Bi3Pd4MgBa2 (space group P-4m2) / r2SCAN+rVV10 / resistivity times mean free path along worst axis 47.8 ×10⁻¹⁶ Ω m²
Co6YSi6 (space group P6/mmm) / r2SCAN / resistivity times mean free path along worst axis 55.3 ×10⁻¹⁶ Ω m²
Ta4GeC2 (space group Cmcm) / r2SCAN / resistivity times mean free path along worst axis 23.9 ×10⁻¹⁶ Ω m²
Al2Zn2Pd3 (space group R-3m) / r2SCAN / resistivity times mean free path along worst axis 16.7 ×10⁻¹⁶ Ω m²
Sn4Pd6Ca (space group P-6m2) / r2SCAN / resistivity times mean free path along worst axis 26.3 ×10⁻¹⁶ Ω m²
SrNiRhSi2 (space group I-4m2) / r2SCAN / resistivity times mean free path along worst axis 15.3 ×10⁻¹⁶ Ω m² / spin polarisation of current 22 %
SnAuSe4 (space group C2/m) / r2SCAN+rVV10 / resistivity times mean free path along worst axis 135 ×10⁻¹⁶ Ω m²
ZnAu3Th2 (space group Imm2) / r2SCAN / resistivity times mean free path along worst axis 23.7 ×10⁻¹⁶ Ω m²
TiNb2Sn (space group P4/mmm) / r2SCAN / resistivity times mean free path along worst axis 13.1 ×10⁻¹⁶ Ω m²
Ir5V4Mg (space group P4/mmm) / r2SCAN / resistivity times mean free path along worst axis 14.8 ×10⁻¹⁶ Ω m² / spin polarisation of current -1 %
Ir2Ca13 (space group P-1) / r2SCAN / resistivity times mean free path along worst axis 35.9 ×10⁻¹⁶ Ω m²
IrMnBr6 (space group P-31m) / r2SCAN+U+rVV10 / resistivity times mean free path along worst axis 90.6 ×10⁻¹⁶ Ω m² / spin polarisation of current 100 %
Co3Ti2Y (space group P4/mmm) / r2SCAN / resistivity times mean free path along worst axis 40.6 ×10⁻¹⁶ Ω m² / spin polarisation of current 51 %
In9Pd2Ba (space group P6/mmm) / r2SCAN / resistivity times mean free path along worst axis 22.7 ×10⁻¹⁶ Ω m²
TiCrAlC (space group P63mc) / r2SCAN / resistivity times mean free path along worst axis 75.5 ×10⁻¹⁶ Ω m²
Ta2Nb5Au (space group I4/mmm) / r2SCAN / resistivity times mean free path along worst axis 9.80 ×10⁻¹⁶ Ω m²
Sc2NbCo5Si2 (space group P4/mbm) / r2SCAN / resistivity times mean free path along worst axis 47.7 ×10⁻¹⁶ Ω m² / spin polarisation of current 64 %
Fe3NbTa2 (space group P4/mmm) / r2SCAN / resistivity times mean free path along worst axis 10.8 ×10⁻¹⁶ Ω m² / spin polarisation of current 49 %
Pt3Pd2Ni3 (space group C2/m) / r2SCAN / resistivity times mean free path along worst axis 11.7 ×10⁻¹⁶ Ω m² / spin polarisation of current 36 %
AgSc2Si2 (space group P4/mbm) / r2SCAN / resistivity times mean free path along worst axis 17.3 ×10⁻¹⁶ Ω m²
Pd8Al2Bi (space group Cm) / r2SCAN / resistivity times mean free path along worst axis 17.8 ×10⁻¹⁶ Ω m²
Mg3Ca5Sr (space group P63/mcm) / r2SCAN / resistivity times mean free path along worst axis 26.4 ×10⁻¹⁶ Ω m²
ZnHf4PN2 (space group P-6m2) / r2SCAN / resistivity times mean free path along worst axis 34.0 ×10⁻¹⁶ Ω m²
Rh4NiLa2P3 (space group P-4m2) / r2SCAN / resistivity times mean free path along worst axis 37.3 ×10⁻¹⁶ Ω m² / spin polarisation of current 26 %
Mn3Co4As (space group I4/mmm) / r2SCAN / resistivity times mean free path along worst axis 19.7 ×10⁻¹⁶ Ω m² / spin polarisation of current 100 %
MgPt4Zn2Ge (space group P4/mmm) / r2SCAN / resistivity times mean free path along worst axis 15.3 ×10⁻¹⁶ Ω m²
Ga2Pd2Sr (space group P4/nmm) / r2SCAN / resistivity times mean free path along worst axis 30.0 ×10⁻¹⁶ Ω m²
YCu4ZnGa2 (space group R-3m) / r2SCAN / resistivity times mean free path along worst axis 14.4 ×10⁻¹⁶ Ω m²
TiPd4Pt (space group Cmmm) / r2SCAN / resistivity times mean free path along worst axis 14.8 ×10⁻¹⁶ Ω m²
SnGaAg (space group P4/nmm) / r2SCAN / resistivity times mean free path along worst axis 15.7 ×10⁻¹⁶ Ω m²
Nb2TiTe6 (space group C2/m) / r2SCAN+rVV10 / resistivity times mean free path along worst axis 89.7 ×10⁻¹⁶ Ω m² / spin polarisation of current -29 %
Mo2C (dimolybdenum carbide) (space group Pnnm) / r2SCAN / resistivity times mean free path along worst axis 10.1 ×10⁻¹⁶ Ω m²